Calculated properties

1. Tl₆W₂TeO₁₈ (P321): hybrid DFT (HSE06) calculated E_g^SOC 1.95 eV
2. TaNiS₃ (P2₁/m): hybrid DFT (HSE06) calculated E_g^SOC 0.00 eV
3. CoPt₂ (P3̄m1): DFT (r2SCAN) calculated E_g^SOC 0.00 eV
4. Sr2CaPt (Cmcm): r²SCAN+rVV10 calculated E_g^SOC 0.00 eV
5. SrAu₂ZnGa₂ (P3̄m1): DFT (r2SCAN) calculated E_g^SOC 0.00 eV
6. Cd₃₂SnSe₂₃S₈ (Cm): HSEsol calculated E_g^SOC 0.76 eV, ρ 5.51 g cm⁻³, formation energy with respect to competing phases 39 meV atom⁻¹
7. CdSn0.367Si0.633P2 (I-42d), random alloy: hybrid DFT (HSE06) calculated E_g^SOC 2.00 eV
8. Sr2Ag2BiAs (P-6m2): r²SCAN+rVV10 calculated E_g^SOC 0.00 eV
9. YTaN₂ (R3̄m): hybrid DFT (HSE06) calculated E_g^SOC 0.00 eV
10. BaPd₂Sn₂ (P2₁/m): DFT (r2SCAN) calculated E_g^SOC 0.00 eV
11. Mg₇Cd₈Zn₁₆SnTe₃₂ (P1): HSEsol calculated E_g^SOC 1.17 eV, ρ 5.30 g cm⁻³, formation energy with respect to competing phases 31 meV atom⁻¹
12. EuPtBr₆ (C2/c): r²SCAN+rVV10 calculated E_g^SOC 0.00 eV
13. BaSn₂Bi₂ (I4/mmm): r²SCAN+rVV10 calculated E_g^SOC 0.00 eV
14. PdTeSe₂ (P2/c): DFT (r2SCAN) calculated E_g^SOC 0.00 eV
15. La₂Co₃Sn (R3̄m): DFT (r2SCAN) calculated E_g^SOC 0.00 eV
16. ordered Y₃CTe₀.₅S₁.₅ (C2/m): hybrid DFT (HSE06) calculated E_g^SOC 0.00 eV
17. Cd0.875Sn0.125S (P63mc), random alloy: hybrid DFT (HSE06) (remark: The cell didn't keep the structure that is given, since its atoms moved up to 1.8 Å from their sites, so its values are those of a distorted form) calculated E_g^SOC 1.49 eV
18. Ti₁₅Sn₄WO₄₀ (P1): r²SCANh calculated E_g^SOC 1.06 eV, formation energy with respect to competing phases 41 meV atom⁻¹
19. Ca₇SnGe₈F₄₈ (R3): hybrid DFT (HSE06) calculated E_g^SOC 6.19 eV
20. Ti₉SnO₂₀ (C2/m): hybrid DFT (HSE06) calculated E_g^SOC 3.51 eV, ρ 4.58 g cm⁻³, formation energy with respect to competing phases 38 meV atom⁻¹
21. CaIr₂GaAs (P4/nmm): hybrid DFT (HSE06) calculated E_g^SOC 0.00 eV
22. Y₃PdSn₃Ge₂ (P6̄2m): DFT (r2SCAN) calculated E_g^SOC 0.00 eV
23. CuMnSbS₄ (Imma): DFT (r2SCAN) calculated E_g^SOC 0.00 eV
24. Zr₀.₆₂₅Ti₀.₃₇₅O₂ (P2₁/c), disordered solid solution: hybrid DFT (HSE06) calculated E_g^SOC 4.36 eV
25. Zr₃Rh₂Au₃ (P6̄2m): DFT (r2SCAN) calculated E_g^SOC 0.00 eV
26. GaSn₃ (Cmcm): DFT (r2SCAN) calculated E_g^SOC 0.00 eV
27. Mg6PtZn (I4/mmm): DFT (r2SCAN) calculated E_g^SOC 0.00 eV
28. CdS0.75Te0.25 (P63mc), random alloy: hybrid DFT (HSE06) calculated E_g^SOC 1.57 eV, calculated bowing parameter b of the energy gap 1.88 eV, E_g bowing b including spin-orbit effects 2.30 eV
29. La₃BiPN (P2₁/m): hybrid DFT (HSE06) calculated E_g^SOC 0.00 eV
30. ordered Tl₂Te₀.₅Se₂.₅ (I4/m): r²SCAN+rVV10 calculated E_g^SOC 0.00 eV
31. Cu₂ZnSi₀.₅Ge₀.₅S₄ (Pmn2₁), disordered solid solution: hybrid DFT (HSE06) calculated E_g^SOC 2.09 eV, calculated bowing parameter b of the energy gap 0.52 eV
32. NbPo₂ (R3m): r²SCAN+rVV10 calculated E_g^SOC 0.00 eV